compound, space group, functional, ratio of bulk to shear moduli (K/G), longitudinal wave speed cL [km s⁻¹], transverse wave speed cT [km s⁻¹], average sound velocity [km s⁻¹], θ_Debye [K], minimum lattice thermal conductivity κ_min [W/m·K]
IrAsS, Pca2₁, r²SCAN, 1.49, 5.84, 3.48, 3.85, 452, 1.1